Computed values

When BiSbTe (Pnma) is calculated with r2SCAN+rVV10, the energy above the convex hull is 64 meV per atom, the cohesive energy (E_coh) is 2.70 eV per atom, the total DOS at the Fermi energy is 0.019 per eV per atom, the band-structure Sommerfeld coefficient γ_band is 0.12 mJ/(mol K²), the density is 7.67 g/cm3 and the heat of formation with spin-orbit effects included is -0.055 eV per atom. We ran r²SCAN on Y6Ru5Cu (Immm) and found that its energy above the convex hull is 14 meV per atom, its cohesive energy (E_coh) is 5.32 eV per atom, its total DOS at the Fermi energy is 0.53 per eV per atom, its band-structure Sommerfeld coefficient γ_band is 15.0 mJ/(mol K²) and its density is 7.74 g/cm3. When Fr2MnI6 (Fm-3m) is calculated with r2SCAN+U+rVV10, the energy above the convex hull is 74 meV per atom, the total DOS at the Fermi energy is 0.56 per eV per atom, the band-structure Sommerfeld coefficient γ_band is 11.88 mJ/(mol K²), the density is 5.65 g/cm3 and the heat of formation with spin-orbit effects included is -1.033 eV per atom. When Mg2AgGa5 (I4/mmm) is calculated with r²SCAN, the energy above the convex hull is 138 meV per atom, the cohesive energy (E_coh) is 2.54 eV per atom, the total DOS at the Fermi energy is 0.39 per eV per atom, the band-structure Sommerfeld coefficient γ_band is 7.28 mJ/(mol K²) and the density is 5.69 g/cm3. We ran r2SCAN+rVV10 on Y6CoSb2 (P-62m) and found that its energy above the convex hull is 19 meV per atom, its cohesive energy (E_coh) is 4.75 eV per atom, its total DOS at the Fermi energy is 0.54 per eV per atom, its band-structure Sommerfeld coefficient γ_band is 11.52 mJ/(mol K²), its density is 5.75 g/cm3 and its heat of formation with spin-orbit effects included is -0.684 eV per atom. We ran r²SCAN on TiPd4Cu (C2/m) and found that its energy above the convex hull is 42 meV per atom, its cohesive energy (E_coh) is 4.60 eV per atom, its total DOS at the Fermi energy is 0.42 per eV per atom, its band-structure Sommerfeld coefficient γ_band is 5.94 mJ/(mol K²) and its density is 10.32 g/cm3. We ran r²SCAN on La11Ag4Al9 (Cmmm) and found that its energy above the convex hull is 71 meV per atom, its cohesive energy (E_coh) is 3.98 eV per atom, its total DOS at the Fermi energy is 0.58 per eV per atom, its band-structure Sommerfeld coefficient γ_band is 32.6 mJ/(mol K²) and its density is 5.71 g/cm3. When AgAu2Bi (P4/mmm) is calculated with r²SCAN, the energy above the convex hull is 131 meV per atom, the cohesive energy (E_coh) is 2.92 eV per atom, the total DOS at the Fermi energy is 0.30 per eV per atom, the band-structure Sommerfeld coefficient γ_band is 2.84 mJ/(mol K²), the density is 14.44 g/cm3 and the heat of formation with spin-orbit effects included is 0.143 eV per atom. When K2Tl3OsO6 (C2/m) is calculated with r²SCAN, the energy above the convex hull is 19 meV per atom, the cohesive energy (E_coh) is 3.95 eV per atom, the total DOS at the Fermi energy is 0.21 per eV per atom, the band-structure Sommerfeld coefficient γ_band is 6.0 mJ/(mol K²), the density is 7.79 g/cm3 and the heat of formation with spin-orbit effects included is -1.163 eV per atom. When ThCu2Si2 (I4/mmm) is calculated with r²SCAN, the energy above the convex hull is 0.0 meV per atom, the cohesive energy (E_coh) is 5.21 eV per atom, the total DOS at the Fermi energy is 0.27 per eV per atom, the band-structure Sommerfeld coefficient γ_band is 3.15 mJ/(mol K²), the density is 8.35 g/cm3 and the heat of formation with spin-orbit effects included is -0.596 eV per atom. When La3CuAl4 (Pmmn) is calculated with r²SCAN, the energy above the convex hull is 62 meV per atom, the cohesive energy (E_coh) is 4.17 eV per atom, the total DOS at the Fermi energy is 0.63 per eV per atom, the band-structure Sommerfeld coefficient γ_band is 11.92 mJ/(mol K²) and the density is 4.90 g/cm3. When Fe5Co2 (C2/m) is calculated with r²SCAN, the energy above the convex hull is 29 meV per atom, the cohesive energy (E_coh) is 4.80 eV per atom, the total DOS at the Fermi energy is 0.38 per eV per atom, the band-structure Sommerfeld coefficient γ_band is 6.23 mJ/(mol K²) and the density is 8.21 g/cm3. We ran r²SCAN on TbPd2Ge2 (I4/mmm) and found that its energy above the convex hull is 0.0 meV per atom, its total DOS at the Fermi energy is 0.46 per eV per atom, its band-structure Sommerfeld coefficient γ_band is 5.40 mJ/(mol K²) and its density is 9.44 g/cm3. When Ti3Si (I4/mmm) is calculated with r²SCAN, the energy above the convex hull is 100 meV per atom, the cohesive energy (E_coh) is 5.12 eV per atom, the total DOS at the Fermi energy is 0.72 per eV per atom, the band-structure Sommerfeld coefficient γ_band is 6.80 mJ/(mol K²) and the density is 4.56 g/cm3. We ran r²SCAN on Sr2Ni3AgAs4 (P-4m2) and found that its energy above the convex hull is 50 meV per atom, its cohesive energy (E_coh) is 3.84 eV per atom, its total DOS at the Fermi energy is 0.35 per eV per atom, its band-structure Sommerfeld coefficient γ_band is 8.4 mJ/(mol K²) and its density is 6.89 g/cm3. We ran r²SCAN on Cr12BP3 (P1) and found that its energy above the convex hull is 94 meV per atom, its cohesive energy (E_coh) is 3.82 eV per atom, its total DOS at the Fermi energy is 0.39 per eV per atom, its band-structure Sommerfeld coefficient γ_band is 14.6 mJ/(mol K²) and its density is 6.12 g/cm3. When La3FeSn (P4mm) is calculated with r²SCAN, the energy above the convex hull is 95 meV per atom, the cohesive energy (E_coh) is 4.29 eV per atom, the total DOS at the Fermi energy is 0.49 per eV per atom, the band-structure Sommerfeld coefficient γ_band is 5.75 mJ/(mol K²), the density is 6.79 g/cm3 and the heat of formation with spin-orbit effects included is -0.349 eV per atom. When Ni4GeSi (Pnma) is calculated with r²SCAN, the energy above the convex hull is 9 meV per atom, the cohesive energy (E_coh) is 4.92 eV per atom, the total DOS at the Fermi energy is 0.22 per eV per atom, the band-structure Sommerfeld coefficient γ_band is 3.06 mJ/(mol K²) and the density is 8.10 g/cm3. When Pd9AuBi2 (P4/mmm) is calculated with r²SCAN, the energy above the convex hull is 5 meV per atom, the cohesive energy (E_coh) is 3.94 eV per atom, the total DOS at the Fermi energy is 0.53 per eV per atom, the band-structure Sommerfeld coefficient γ_band is 15.0 mJ/(mol K²), the density is 13.08 g/cm3 and the heat of formation with spin-orbit effects included is -0.162 eV per atom. We ran r²SCAN on Nb2SiC (P63/mmc) and found that its energy above the convex hull is 65 meV per atom, its cohesive energy (E_coh) is 6.90 eV per atom, its total DOS at the Fermi energy is 0.30 per eV per atom, its band-structure Sommerfeld coefficient γ_band is 2.84 mJ/(mol K²) and its density is 6.74 g/cm3. When TiW3Fe8 (P3m1) is calculated with r²SCAN, the energy above the convex hull is 132 meV per atom, the cohesive energy (E_coh) is 5.42 eV per atom, the total DOS at the Fermi energy is 0.87 per eV per atom, the band-structure Sommerfeld coefficient γ_band is 24.6 mJ/(mol K²), the density is 11.17 g/cm3 and the heat of formation with spin-orbit effects included is 0.082 eV per atom. We ran r²SCAN on La4Co3MnO12 (P-1) and found that its energy above the convex hull is 6 meV per atom, its cohesive energy (E_coh) is 6.05 eV per atom, its total DOS at the Fermi energy is 0.33 per eV per atom, its band-structure Sommerfeld coefficient γ_band is 15.6 mJ/(mol K²) and its density is 7.05 g/cm3. We ran r²SCAN on C36 NbZn2 (P63/mmc) and found that its energy above the convex hull is 0.0 meV per atom, its cohesive energy (E_coh) is 3.36 eV per atom, its total DOS at the Fermi energy is 0.28 per eV per atom, its band-structure Sommerfeld coefficient γ_band is 1.98 mJ/(mol K²) and its density is 8.40 g/cm3. When YPt2Si2 (I4/mmm) is calculated with r²SCAN, the energy above the convex hull is 73 meV per atom, the cohesive energy (E_coh) is 6.06 eV per atom, the total DOS at the Fermi energy is 0.54 per eV per atom, the band-structure Sommerfeld coefficient γ_band is 6.35 mJ/(mol K²), the density is 10.39 g/cm3 and the heat of formation with spin-orbit effects included is -1.077 eV per atom.